Calculated properties

Crystal & Symmetry & Method & Result \\
\hline
TiCoRhGe & F4̄3m, No. 216 & DFT (r2SCAN) & volume of the conventional unit cell 215.0 Å³; number of formula units Z 4; volume per atom 13.44 Å³ \\
NiPt₆Al & P4/mmm, No. 123 & DFT (r2SCAN) & unit cell volume 115.6 Å³; number of atoms in the cell 8 \\
Rb₄AgCd₃F₁₂ & Im3̄m, No. 229 & DFT (r2SCAN) & volume of the unit cell 686.4 Å³; number of atoms in the cell 40 \\
RuBi₂ & Pnnm, No. 58 & PET-MAD-S 1.6 (machine-learned potential) & unit cell volume (Z = 2) 144.1 Å³ \\
HfZr₂N₂Te & P6₃/mmc, No. 194 & DFT (r2SCAN) & volume of the unit cell 183.7 Å³; number of formula units Z 2; volume per atom 15.31 Å³ \\
Cu₃Sn₂Si₃P₆ & I4̄3m, No. 217 & r2SCAN+rVV10 & cell volume 995.1 Å³; number of atoms in the cell 56 \\
Ga₂AlIrO₆ & P2₁/m, No. 11 & hybrid DFT (HSE06) & unit cell volume (20 atoms) 211.0 Å³ \\
RhCuIn₂ & P4/mmm, No. 123 & PET-OMat-S (machine-learned potential) & cell volume V 68.41 Å³; number of atoms in the cell 4 \\